Simulation summary

| compound | symmetry | case | method | remark | result |
|---|---|---|---|---|---|
| Cd4ZnSeTe4 | Cm | (010) surface, 8.9 Å film | r2SCAN+D4 | - | calculated minimum vertical band gap 1.877 eV |
| tetragonal AgAl5Ti4 | P4/mmm, no. 123 | - | HSE | doubtful: it includes the strain energy of another functional's geometry | ΔEf -0.4 eV atom⁻¹ |
| cubic FK | Fm-3m, no. 225 | - | r²SCAN | - | Froehlich coupling parameter of the electron polaron 4.53; Eb (electron polaron) 195 meV; e⁻ polaron eff. mass 1.7 m0; average LO phonon energy 40 meV |
| BFe2O4 warwickite | P2_1/c, no. 14 | - | r2SCAN+U | - | m*_DOS (electrons) 38 m0; NC (300 K) 6e+21 per cm³; ΔE to next CB (same spin) 0.00 eV; valence-band density-of-states effective mass 24 m0; effective density of states in the valence band at 300 K 2.9e+21 per cm³; energy separation to the next valence band of the same spin 0.00 eV |
| triclinic BaSiTe3 | P-1, no. 2 | positive charge carriers (holes) | HSE06+SOC | - | maximum S²σ/τ at 300 K 9.1 ×10¹⁰ W/(m K² s); maximum S²σ/τ at 600 K 20 ×10¹⁰ W/(m K² s); maximum S²σ/τ at 900 K 26 ×10¹⁰ W/(m K² s) |
| InAl4PAs4 | R3m | - | GGA-PBEsol | - | frequency of the lowest Γ-point optical mode (negative values denote imaginary frequencies) 38.03 cm⁻¹ |
| α-NaFeO2-type BiKS2 | - | electron transport | r2SCAN+SOC | The undoped crystal's own electrons and holes change the coefficient by 10 μV/K or more up to 10¹⁸ per cm³ at 900 K, and the second set's often at heavier doping and lower temperature too. Those values hang on the gap, and on giving electrons and holes the same relaxation time. r2SCAN usually makes a gap too narrow. HSE06 gives these bands a gap of 1.54 eV | Seebeck coefficient S at T = 300 K and doping concentration 1e+18 cm⁻³ -398 μV K⁻¹; Seebeck coefficient S at T = 300 K and doping concentration 1e+19 cm⁻³ -210 μV K⁻¹; Seebeck coefficient S at T = 300 K and doping concentration 1e+20 cm⁻³ -78 μV K⁻¹ |
| film of LaMg(100) [Pm-3m] on SnO(001) [P4/nmm] | - | - | r2SCAN+rVV10 with HSE06 band edges | this method failed a lab check: a barrier's change between two metals on one substrate | n-type Schottky barrier height -0.09 eV; p-type Schottky barrier height 0.33 eV |
| CsVO3 | Pbcm | - | r2SCAN+U | - | ΔEf -2.4 eV atom⁻¹ |
| Zr5BiAs2 | I4/mcm | - | r²SCAN | - | absorption cross section per unit volume of a small sphere in water from 400 to 700 nm 16 μm²/μm³; absorption cross section per unit volume of a small sphere in water from 700 to 1350 nm 5.3 μm²/μm³ |
| orthorhombic CHf2N2V2 | Imm2, no. 44 | - | GGA-PBEsol | - | θD from the mean sound velocity 523.7 K |
| MoRh5 | Cmmm | - | SevenNet-l3i5 (machine-learned potential) | - | bulk modulus 251 GPa |
| tetragonal Co3Hf5 | P4/mmm, no. 123 | - | GGA-PBEsol | - | atomic volume 17 Å^3/atom |
| orthorhombic AuCaZn | Pnma, no. 62 | - | GGA-PBEsol | - | bulk modulus 70 GPa |
| Mg3In4 | I4/mmm | - | r²SCAN | - | atomic volume 24 Å^3/atom |
| tetragonal AgPt2Ti | I4/mmm, no. 139 | - | GGA-PBEsol | - | bulk modulus 220 GPa |